compound & symmetry & system & method & result \\
\hline
ordered HgSe₀.₈Te₀.₂ & R3m & +2.4% [0001] uniaxial strain, lateral dimensions fixed & SevenNet-0 (machine-learned potential) & lowest optical phonon at the zone centre (negative if imaginary) 15.06 cm⁻¹ \\
cubic beryllium selenide (110)/rhombohedral boron(011̄2) interface & - & - & r2SCAN+rVV10 & work of separation 1.69 J/m²; shortest distance across 1.80 Å; interface dipole -0.46 eV \\